Simulation summary

Compound; Symmetry; Method; Result
C6H4Ag2AsNO6; P2_1, no. 4; r2SCAN+rVV10; first-neighbor distance r(Ag–O) 2.18 Å
intermetallic MgTi2V; P4/mmm, no. 123; r²SCAN; "first-neighbor distance r(Ti–V) 2.69 Å; first-neighbor distance r(Mg–Ti) 3.04 Å"
GdCoO3; Pnma; r2SCAN+U; "first-neighbor distance r(Co–O) 1.92 Å; first-neighbor distance r(Gd–O) 2.28 Å"
Y2Bi2O7 (yttrium bismuth oxide); P2_1, no. 4; r²SCAN; "first-neighbor distance r(Bi–O) 2.05 Å; first-neighbor distance r(Y–O) 2.16 Å"
ordered Cs0.5Na0.5FeBr4; P-1, no. 2; r2SCAN+U+rVV10; "first-neighbor distance r(Fe–Br) 2.34 Å; first-neighbor distance r(Na–Br) 2.88 Å; first-neighbor distance r(Cs–Br) 3.60 Å"
intermetallic HoCu4Al8; I4/mmm, no. 139; r²SCAN; "first-neighbor distance r(Cu–Al) 2.54 Å; shortest Al–Al distance 2.65 Å; first-neighbor distance r(Ho–Al) 3.04 Å"
intermetallic Ni2Cu3Zn3; Pmmm, no. 47; r²SCAN; "shortest Cu–Cu distance 2.51 Å; first-neighbor distance r(Ni–Zn) 2.52 Å; first-neighbor distance r(Cu–Zn) 2.53 Å"
C14H10O2N4; P-1, no. 2; r2SCAN+rVV10; "first-neighbor distance r(C–H) 1.08 Å; first-neighbor distance r(C–N) 1.32 Å; first-neighbor distance r(C–O) 1.35 Å; shortest C–C distance 1.38 Å"
intermetallic Ba2AgAu6Bi; C2/m, no. 12; r²SCAN; "first-neighbor distance r(Ag–Au) 2.73 Å; shortest Au–Au distance 2.75 Å; first-neighbor distance r(Au–Bi) 2.94 Å; first-neighbor distance r(Ba–Au) 3.44 Å"
LaPdSb (lanthanum palladium antimonide); F-43m, no. 216; r2SCAN+rVV10; "first-neighbor distance r(La–Pd) 2.94 Å; first-neighbor distance r(Pd–Sb) 2.94 Å"
intermetallic TiFeNiSn; F-43m, no. 216; r²SCAN; "first-neighbor distance r(Fe–Sn) 2.64 Å; first-neighbor distance r(Ti–Fe) 2.64 Å; first-neighbor distance r(Ti–Ni) 2.64 Å"
BaIrSi3 (barium iridium silicide); I4mm, no. 107; r²SCAN; "first-neighbor distance r(Ir–Si) 2.43 Å; first-neighbor distance r(Ba–Si) 3.25 Å"
Rb3Pm2HoSe6 (rubidium promethium holmium selenide); C2/m, no. 12; r2SCAN+rVV10; "first-neighbor distance r(Ho–Se) 2.88 Å; first-neighbor distance r(Pm–Se) 2.95 Å; first-neighbor distance r(Rb–Se) 3.40 Å"
intermetallic AgIn4Ga; I4/mcm, no. 140; r²SCAN; "first-neighbor distance r(In–Ga) 2.96 Å; first-neighbor distance r(Ag–Ga) 2.97 Å"
PbMgGe2Cl8; P-1; r2SCAN+rVV10; "first-neighbor distance r(Ge–Cl) 2.34 Å; first-neighbor distance r(Mg–Cl) 2.45 Å; first-neighbor distance r(Pb–Cl) 2.85 Å"
La2FeSi (lanthanum iron silicide); R3m, no. 160; r2SCAN+rVV10; "first-neighbor distance r(Fe–Si) 2.38 Å; first-neighbor distance r(La–Fe) 3.10 Å; first-neighbor distance r(La–Si) 3.10 Å"
intermetallic VRu2Zn; Fm-3m, no. 225; r²SCAN; "first-neighbor distance r(Ru–Zn) 2.58 Å; first-neighbor distance r(V–Ru) 2.58 Å"
SrAu2SiTe4; I222; r2SCAN+rVV10; "first-neighbor distance r(Si–Te) 2.54 Å; first-neighbor distance r(Au–Te) 2.62 Å; first-neighbor distance r(Sr–Te) 3.42 Å"
intermetallic Mg2RhBi5; Cmcm, no. 63; r2SCAN+rVV10; "first-neighbor distance r(Rh–Bi) 2.71 Å; first-neighbor distance r(Mg–Rh) 2.78 Å; shortest Bi–Bi distance 3.08 Å"
V4Mo2C3As3; C2/c; r²SCAN; "first-neighbor distance r(V–C) 2.05 Å; first-neighbor distance r(Mo–C) 2.12 Å; first-neighbor distance r(V–As) 2.55 Å"
intermetallic Pt3Cu2; P-3m1, no. 164; r²SCAN; first-neighbor distance r(Pt–Cu) 2.64 Å
intermetallic SrCa3Zn; Cm, no. 8; r²SCAN; "first-neighbor distance r(Ca–Zn) 3.05 Å; first-neighbor distance r(Sr–Zn) 3.29 Å"
Y4Co2InGe4 (yttrium cobalt indium germanide); C2/m, no. 12; r²SCAN; "first-neighbor distance r(Co–Ge) 2.40 Å; first-neighbor distance r(In–Ge) 2.91 Å; first-neighbor distance r(Y–Ge) 2.93 Å"
K3Ag2Br7 (potassium silver bromide); I4/mmm, no. 139; r2SCAN+rVV10; "first-neighbor distance r(Ag–Br) 2.65 Å; first-neighbor distance r(K–Br) 3.22 Å"